DFT results

Task: estimate the r2SCAN+rVV10 result for a-SiAlZrBON (24.1 at.% Si, 5.9 at.% Al, 5.1 at.% Zr, 4.4 at.% B, 33.2 at.% O and 27.2 at.% N) (remark: a learned potential made the glass).
Answer: mean Born charge (Al) 2.85 e, mean Born charge (B) 2.12 e, mean Born charge (N) -2.31 e, mean Born charge (O) -1.99 e, mean Born charge (Si) 3.32 e and mean Born charge (Zr) 4.47 e

Task: estimate the r2SCAN+U result for LiMn3F7 in Cmcm, no. 63.
Answer: nearest neighbours (Li–F) 1.98 Å and nearest neighbours (Mn–F) 2.14 Å